Computed values

Ca2CuN2 (No. 139) | GGA-PBEsol | incompressibility: 92 GPa